Computed values

formula; space group; functional; reflectance (450 nm) [%]; reflectance (550 nm) [%]; reflectance (633 nm) [%]; reflectance (650 nm) [%]
Ti2Ir2In; P4/mbm; r2SCAN; 55; 58; 57; 56
LaFeSi2; No. 166; r2SCAN; 42; 44; 47; 48
SrZn5Ga7; No. 44; r2SCAN; 81; 79; 81; 81
La5Sn2P2; No. 64; r2SCAN+rVV10; 43; 39; 41; 42
Sr2PdCu4Ge3; No. 115; r2SCAN; 48; 51; 57; 58
TaVB; No. 62; r2SCAN; 48; 53; 54; 54
V2MnCo3Ga2; Pn-3m; r2SCAN; 61; 61; 53; 53
Cu8As2P; No. 71; r2SCAN; 43; 54; 57; 57
Sr2LaPd2; No. 127; r2SCAN; 43; 48; 54; 55
LiCu6Al6; No. 71; r2SCAN; 64; 60; 67; 68
RhPt3; Pm-3m; r2SCAN; 73; 75; 76; 76
MgNi6P4; P-6m2; r2SCAN; 40; 45; 47; 49
Ta4MoMn; P4/mmm; r2SCAN; 58; 59; 58; 58
TiVIr6; No. 123; r2SCAN; 68; 65; 65; 64
Ni8PdS8; Fm-3m; r2SCAN; 58; 57; 47; 47
Mg2Ir5ZnP2; No. 127; r2SCAN; 50; 56; 57; 57
Sr2In3Ge; Pmm2; r2SCAN; 46; 52; 46; 45
La2IrCl; No. 166; r2SCAN+rVV10; 35; 20; 28; 31
CaIn6Ga2; C2/m; r2SCAN; 81; 82; 82; 82
Sr2AgAu4Si3; No. 115; r2SCAN; 59; 57; 57; 56
Pt4Si; No. 87; r2SCAN; 48; 57; 62; 63
RhCu2Zn; I-4m2; r2SCAN; 54; 55; 57; 58
SrIrAs2; Cmcm; r2SCAN; 40; 38; 44; 45
Pb8Te; No. 139; r2SCAN; 71; 67; 69; 70